Simulation summary

triclinic KAg2SbS3 in P-1 was studied in B3LYP, where its volume of the conventional unit cell (Z = 4) equals 773.6 Å³.

Within DFT-r2SCAN, tetragonal Mo4NiGe3 in I4/mcm is found to have a unit cell volume of 460.2 Å³ and a number of atoms in the cell of 32.

Within DFT-PBEsol, cubic perovskite CsSnBr3 is found to have a volume of the unit cell (5 atoms) of 191.1 Å³.

cubic TaCu in Pm-3m was studied in DFT (LDA), where its unit cell volume (Z = 1) equals 28.47 Å³.

Within HISS, orthorhombic Ti3Mo2WGe2Si in Amm2 is found to have a cell volume V of 271.7 Å³ and a number of atoms in the cell of 18.

full-Heusler Ni2TiSn was studied in r2SCAN+D4, where its volume of the conventional unit cell equals 221.4 Å³, its number of atoms in the cell equals 16 and its volume per atom equals 13.84 Å³.

Within MACE-MPA-0 (machine-learned potential), Sc2NiAl3 in R-3m is found to have a unit cell volume (hexagonal axes, Z = 3) of 301.9 Å³.

Within DFT-r2SCAN, tetragonal ScGeTaO6 in P42nm is found to have a conventional cell volume of 197.5 Å³ and a number of formula units Z of 2.

Within PBEsol+U, rhombohedral Hg3ZnS3Te in R3m is found to have a unit-cell volume (hexagonal axes) of 617.3 Å³ and a number of atoms in the cell of 24.

triclinic Mg4HfSnSi2N8 in P1 was studied in PET-OMAD-S (machine-learned potential), where its unit cell volume equals 194.0 Å³ and its number of formula units Z equals 1.

Within DFT-r2SCAN, rhombohedral HoZrN2 in R-3m is found to have a volume of the unit cell (hexagonal axes, Z = 3) of 155.9 Å³.

Within DFT-PBE, orthorhombic Na2LiGaAs2 in Cmce is found to have a unit cell volume (48 atoms) of 1023 Å³.

Within r2SCAN+rVV10, orthorhombic ZrTaSi2 in Pmc21 is found to have a unit-cell volume (8 atoms) of 129.3 Å³ and a volume per atom of 16.17 Å³.

Within MS2, tetragonal Hf2RhAu3 in P4mm is found to have a cell volume V (Z = 1) of 103.8 Å³.

Within DFT-r2SCAN, face-centered cubic Al is found to have a unit cell volume of 63.64 Å³ and a number of atoms in the cell of 4.

Within DFT-PBE, trigonal ZnNiSb2 in P-3m1 is found to have a unit cell volume of 81.08 Å³, a number of atoms in the cell of 4 and a volume per atom of 20.27 Å³.